DFT results

K9InSe7 in P21/c / r²SCAN+rVV10 / EFG tensor eigenvalue Vzz for In 2.63 ×10²¹ V/m² / EFG asymmetry parameter η at the In site 0.32 / magnitude of the In quadrupole coupling constant 49.0 MHz / highest In NQR frequency 8.10 MHz